Simulation summary

Th2NiZnGe2 in Pmm2; r2SCAN; density 9.69 g/cm³; energy above competing phases -6 meV/atom; cohesive energy 5.05 eV/atom; states at Fermi level 0.62 per eV per atom
HfTi2N(110) slab in Cmmm, terminated by Hf over Ti and, on the other side, terminated by Ti over N; r2SCAN; mean surface energy 2.54 J/m²; mean tensile surface stress averaged over directions 1.5 N/m
ScCrTaO6 in P42nm; r2SCAN+U; effective density of valence states at 300 K 5.4e+19 per cm³; distance to the next valence band of its spin 0.00 eV; distance to the valence top of the other spin 0.19 eV
CsPrGeI6 in P312; r2SCAN+rVV10; distance to the next valence band 0.49 eV